Computed values

RPBE gives copper metaborate CuB2O4 (remark: in its own antiferromagnetic order) a total magnetic moment of 0.00 μB/formula unit.
r²SCAN predicts that Ba4W3S7 (Fm-3m) has a magnetic moment per formula unit of 0.00 μB.
r²SCAN predicts that CuTi2BSe2 (P3m1) has a M_tot of 0.00 μB per formula unit.
r²SCAN predicts that Pd5Cu5B2 (F-43m) has a net magnetic moment of 0.00 μB/formula unit.
BEEF-vdW gives CuV2F12 (P-1) a total magnetic moment of 1.00 μB per formula unit.
r²SCAN predicts that Mn5Co2Al (Pmn21) has a net moment of 0.00 μB/formula unit.
r²SCAN gives CoBe3 (I4/mmm) a total spin moment of 1.0 μB per formula unit.
r²SCAN gives La5Ag2In (I4/mcm) a M_tot of 0.99 μB per formula unit.
GGA-PBEsol gives Fe2O3 (R-3c) (remark: doubtful: the run may have ended in a false, metastable or unconverged electronic or spin state; other calculations of this phase find no net moment) a magnetic moment of 2.0 μB per formula unit.
r²SCAN+rVV10 gives YIr3B (Pm-3m) a total magnetic moment of 0.00 μB per formula unit.
r²SCANh gives RbMg8Se8Br (Imm2) a net moment per formula unit of 0.00 μB.
r²SCAN gives TlCd(NO2)3 (Cm) a net magnetic moment of 0.00 μB per formula unit.